DFT results

compound, functional, unit cell volume (Z = 3) [Å³]
cinnabar-type mercury telluride, BLYP+D3(BJ), 172.0